Computed values

We ran r2SCAN+rVV10 on Cs₂HfCl₄F₂ (space group C2/m) and found that its cell volume (18 atoms) is 516.4 Å³.
We ran r²SCAN on Mn₃FeZn₂Al₂ (space group Fmmm) and found that its cell volume is 426.3 Å³, its number of atoms in the cell is 32 and its volume per atom is 13.32 Å³.
We ran r2SCAN+U on NaTl₂CrO₄ (space group Imm2) and found that its cell volume is 312.2 Å³, its number of atoms in the cell is 16 and its volume per atom is 19.51 Å³.
We ran LDA on CuCNS (space group P63mc) and found that its cell volume (Z = 2) is 127.3 Å³ and its volume per atom is 15.92 Å³.
When Ba2SbBr (space group R-3m) is calculated with r²SCAN, the cell volume (hexagonal axes, Z = 3) is 513.5 Å³.
We ran LC-ωPBE on MgZnSn₂As₄ (space group I4̄) and found that its cell volume is 402.9 Å³ and its number of atoms in the cell is 16.
When La₄Zn₃O₉ (space group Pnma) is calculated with r2SCAN0, the cell volume is 877.4 Å³ and the number of formula units Z is 4.
We ran HISS on LaPtSn₂Si (space group I4mm) and found that its cell volume (10 atoms) is 225.4 Å³ and its volume per atom is 22.54 Å³.
When In₄B₂P₃Sb₃ (space group P3m1) is calculated with GGA-PBEsol, the cell volume (12 atoms) is 290.4 Å³.
We ran rigid-ion Morse (force field) on BaNiO₂ (space group Cmcm) (remark: doubtful: it relaxed to a cell whose proportions differ from the given one's by over 8%) and found that its cell volume (16 atoms) is 275.1 Å³.
When cesium triborate (space group P2₁2₁2₁) is calculated with r²SCAN, the cell volume is 492.1 Å³, the number of formula units Z is 4 and the volume per atom is 13.67 Å³.
When LaYMnRh2 (space group Pmmn) is calculated with GGA-PBEsol, the cell volume (10 atoms) is 201.7 Å³ and the volume per atom is 20.17 Å³.
When Sn₂SiC (space group Cm) is calculated with r²SCAN, the cell volume (Z = 2) is 172.2 Å³.
When thallium(III) arsenate (space group I4₁/a) is calculated with r2SCAN+rVV10, the cell volume is 278.9 Å³ and the number of formula units Z is 4.
We ran LDA on MgPtP (space group P6̄m2) and found that its cell volume is 48.92 Å³ and its number of atoms in the cell is 3.
When magnesium orthovanadate (space group R3̄m) is calculated with PET-OMAD-S+D3(BJ) (machine-learned potential), the cell volume (hexagonal axes) is 417.2 Å³ and the number of atoms in the cell is 39.
When VIr3 (space group Pm-3m) is calculated with LDA, the cell volume (Z = 1) is 54.14 Å³ and the volume per atom is 13.54 Å³.
We ran HSE06 on NiAlBO₄ (space group Pnma) and found that its cell volume (Z = 4) is 239.7 Å³.
We ran r²SCAN on ThAl₄C₄ (space group I4/m) and found that its cell volume is 225.4 Å³, its number of atoms in the cell is 18 and its volume per atom is 12.52 Å³.
When MgY2NiAg (space group Cmmm) is calculated with PET-OMat-S (machine-learned potential), the cell volume (Z = 4) is 449.6 Å³.
When Sr₂Pt₃Ag₄ (space group Fmmm) is calculated with GGA-PBEsol, the cell volume is 708.5 Å³ and the number of formula units Z is 4.
We ran r2SCAN+rVV10 on MgCd4Te5 (space group I-4) and found that its cell volume (20 atoms) is 686.8 Å³ and its volume per atom is 34.34 Å³.
We ran LDA on zinc-blende hafnium monocarbide and found that its cell volume (Z = 4) is 121.7 Å³.
When WGeSi (space group Ibam) is calculated with MACE-MPA-0 (machine-learned potential), the cell volume (24 atoms) is 345.4 Å³.